Calculated properties

Formula; Symmetry; Case; Method; Largest effective NLO coefficient among phase-matching directions at 2090 nm [pm/V]; d_eff²/n³ for phase-matched SHG at 2090 nm [pm²/V²]; Powder SHG coefficient at 2090 nm [pm/V]; Maximum SHG coefficient d for parallel pump and harmonic polarizations at 2090 nm [pm/V]
triclinic BaGa2Se6Si; P1; wavelength: 2090; at 2090 nm, r2SCAN carried to HSE06's gap by Miller's rule; 19.57; 27.82; 17.22; 26.11